First-principles data

formula & space group & case & functional & remark & result \\
\hline
Cmcm TaB(010) on F-43m ZnSe(110) & - & - & r2SCAN+rVV10 & this method failed a lab check: work of separation & work of separation (WoS) 2.50 J m-2 \\
hexagonal RhLa₂Si₃ & P6/mmm, hexagonal & - & r2SCAN & - & λep 0.30; share of the total EPC constant due to the three lowest-frequency phonon branches 15 %; superconducting transition temperature 0.00 K; anisotropic superconducting transition temperature 0.00 K; renormalized Sommerfeld coefficient γ0(1 + λep) 5.8 mJ/(K² mol of formula units); sum of the spin-up and spin-down DOS at the Fermi energy 0.32 per eV per atom \\
rhombohedral RuTiF₆ & R-3, rhombohedral & - & r2SCAN+U & - & bulk-to-shear modulus ratio 0.79; longitudinal wave velocity 3.87 km s⁻¹; transverse speed of sound 2.66 km s⁻¹; Debye sound velocity vD 2.90 km s⁻¹; Debye temperature 367 K; minimum lattice contribution to the thermal conductivity 0.92 W m⁻¹ K⁻¹ \\
trigonal CsGeBiI₆ & P-31c, trigonal & - & MACE-MPA-0 (machine-learned potential) & - & heat of formation -0.85 eV atom⁻¹ \\
VScB₄ & - & (11-20)-cut slab, thickness ~8 Å, Y replacing the outermost Sc atoms & MS1 & - & work function Φ 3.65 eV \\
trigonal PtFeSbO₆ & P-31c, trigonal & at 300 kelvin & r2SCAN+U & - & frequency ω at which the normalized cumulative κL of 100 nm grains reaches 50% 104 cm⁻¹; frequency ω at which the normalized cumulative κL of 100 nm grains reaches 90% 287 cm⁻¹ \\
CdI2-type VCl2 & P-3m1 & - & BEEF-vdW & in its own antiferromagnetic order & net magnetization 0.00 Bohr magnetons per atom \\
tetragonal Ga₅Cu₃Sr₂ & P-4m2, tetragonal & - & r2SCAN & - & Cu 3d electron count per atom (filled states) 9.8; EF-referenced center of mass of the occupied Cu 3d partial DOS -3.07 eV; Ga 4s electron count per atom (filled states) 1.2; EF-referenced center of mass of the occupied Ga 4s partial DOS -6.19 eV; Ga 4p electron count per atom (filled states) 2.4; EF-referenced center of mass of the occupied Ga 4p partial DOS -2.87 eV \\
Li3AlN2 & Ia-3 & Li on Al's site & r2SCAN with HSE06 band edges & - & unpaired electron count at charge +2 0.00; unpaired electron count at charge 0 2; unpaired electron count at charge -1 1; unpaired electron count at charge -2 0.00 \\
delta′-SrSiO₃ & - & Al replacing Si, Wyck. 4e, frac. coords [0.16, 0.09, 0.41] & r2SCAN with HSE06 band edges & - & zero-phonon energy for electron capture at a centre of charge 0 5.25 eV; relaxation energy for electron capture in charge state 0 1.05 eV; ⟨ħω⟩ (e⁻ capture, initial q = 0) 57 meV; lower bound on the Huang–Rhys factor S for electron capture in charge state 0 18.4; classical barrier for nonradiative electron capture in the 0 charge state 4.19 eV; free-to-bound emission peak (radiative electron capture, initial q = 0) 4.20 eV \\
a-La₀.₆Ta₀.₄O₁.₉ & - & - & r2SCAN+rVV10 & a learned potential made the glass & electronic contribution to the dielectric constant 4.11; ε(0) 22.7 \\
monoclinic ZnHgTe₂ & Cm, monoclinic & - & r2SCAN with spin–orbit coupling & The undoped crystal's own electrons and holes change the coefficient by 10 μV/K or more up to 10¹⁸ per cm³ at 600 K and up to 10¹⁹ at 900 K, and the second set's often at heavier doping and lower temperature too. Those values, of which some even have their sign reversed, hang on the gap, and on giving electrons and holes the same relaxation time. r2SCAN usually makes a gap too narrow. HSE06 gives these bands a gap of 0.72 eV & intrinsic thermopower at 300 K -419 μV K⁻¹; intrinsic thermopower at 600 K -218 μV K⁻¹; intrinsic thermopower at 900 K -148 μV K⁻¹ \\
cubic HfCa₆O₈ & Fm-3m, cubic & Al replacing Hf & r2SCAN with HSE06 band edges & - & (−1/0) acceptor level above the valence band 1.53 eV; (−1/0) acceptor level below the conduction band 4.32 eV \\
tetragonal Ga₂CaSe₄ & I422, tetragonal & Se on the Ga site, at the chemical potential limit most favorable to the defect & r2SCAN+rVV10 with HSE06 band edges & further charges may be stable & defect formation energy at the valence band maximum (q = -3) 6.98 eV \\
monoclinic PbNaK₂F₆ & P2₁/c, monoclinic & - & r2SCAN & - & electron effective mass along b 2.9 m0; effective electron mass in the a direction 3.4 m0; electron effective mass perpendicular to the ab plane 11 m0 \\
cubic AgLa₂Si & Fm-3m, cubic & - & PBEsol & - & C44 27.25 GPa; Drude plasma energy ħω_p averaged over directions 3.035 eV; direction-averaged ρλ 18.40 10⁻¹⁶ Ω m²; Poisson's ratio (Hill) 0.359; isotropic aggregate VP 3.665 km s⁻¹; vt (polycrystal) 1.718 km s⁻¹ \\
rhombohedral SnGe₇Te₈ & R3m, rhombohedral & - & r2SCAN+rVV10 shifted to the HSE06 gap & - & ordinary-ray index of refraction at a wavelength of 589 nm 5.39; refractive index along the c axis at 589 nm 6.09 \\
monoclinic WTi₂S₄Se₂ & Cm, monoclinic & - & r2SCAN+D3(BJ) & - & N(E) within ~0.2 eV of EF 0.447 states/eV per atom \\
amorphous SiO2/largely crystalline HfO2 with an oxide layer of 75% Ho and 25% Gd & - & - & r2SCAN with HSE06's opening & a learned potential made the glass; 4f levels left out & calculated band gap of the slab 4.994 eV \\
triclinic GaSnCsF₆ & P1, triclinic & ε = -3.6% along [001], all other strain components zero & SG4 & - & E_strain 2.580 meV/atom; σ_uniaxial (tensile > 0) -0.687 GPa \\
orthorhombic GaRhTi₂ & Cmmm, orthorhombic & - & r2SCAN & - & position of the reflectivity dip 420 nm; reflectance at the local minimum of the reflection spectrum 48 % \\
tetragonal Ag₃PS₄ & I-42m, tetragonal & biaxial ε∥ = -1%, (001) plane & PET-MAD-S 1.6 (machine-learned potential) & - & E_strain 0.640 meV/atom; mean biaxial stress (tension positive) -0.470 GPa \\
tetragonal Ga₂Rh₄NiMn & P4/mmm, tetragonal & - & r2SCAN & - & log-log slope of magnetic moment versus volume 0.32; bulk modulus −V(∂P/∂V) 212 GPa \\
cubic Cr₂MnSe₂S₂ & F-43m, cubic & - & HSE06 & - & calculated lowest direct bandgap 2.03 eV \\
tetragonal NaSbCl₂F₄ & P4₂/m, tetragonal & - & r2SCAN & - & energy above the convex hull 14 meV/atom; cohesive energy per atom 3.42 eV atom⁻¹; D_calc 3.02 g/cm^3; formation energy with SOC -2.200 eV atom⁻¹ \\
triclinic Zr₃La₄O₁₂ & P-1, triclinic & - & r2SCAN & - & heat of formation -3.72 eV atom⁻¹ \\
orthorhombic RbMgAsO₄·6H₂O & Pmn2₁, orthorhombic & - & r2SCAN+rVV10 and r2SCAN & - & ν of the strongest IR band 3163 cm⁻¹; IIR of the strongest band 4581 km/mol; total IR intensity 34186 km/mol; highest infrared-active longitudinal optical mode frequency 3559 cm⁻¹ \\
Ti4GaGeN2 & P-6m2 & - & r2SCAN & - & mean Ti Bader volume 9.6 Å^3; mean Ga Bader volume 20.9 Å^3; mean Ge Bader volume 20.5 Å^3; mean N Bader volume 11.4 Å^3 \\
orthorhombic Bi₂OS₂ & Cmc2₁, orthorhombic & - & r2SCAN & - & energy above the convex hull 33 meV/atom; cohesive energy per atom 3.37 eV atom⁻¹; D_calc 7.28 g/cm^3; formation energy with SOC -0.557 eV atom⁻¹ \\
tetragonal FeCoMg₃₀O₃₂ & P4/mmm, tetragonal & - & r2SCAN+U shifted to the HSE06 gap & - & photon energy at which the direct absorption coefficient reaches 1 μm⁻¹ 5.29 eV; calculated absorption onset energy minus bandgap 2.14 eV; photon energy at which the direct absorption coefficient reaches 10 μm⁻¹ 6.41 eV; linear absorption coefficient (direct transitions, 589 nm) 0.00 per μm; ideal PCE at 0.5 μm absorber thickness (direct transitions only) 0.0 % \\
infinite-layer NiGdO₂ & - & at 4 GPa & PBEsol+U & - & N(E) within ~0.2 eV of EF 0.309 states/eV per atom; average vF 5.024 10⁵ m/s; spin polarization near EF 15.61 %; maximum local spin moment 6.877 μB \\
monoclinic SiSeS & P2₁/c, monoclinic & at 600 kelvin & r2SCAN+rVV10 & - & lattice contribution to the thermal conductivity along a within one grain of size 100 nm 0.52 W m⁻¹ K⁻¹; phonon thermal conductivity in the b direction inside one 100 nm grain 1.3 W m⁻¹ K⁻¹; lattice thermal conductivity along the c axis within a single 100 nm grain 2.3 W m⁻¹ K⁻¹ \\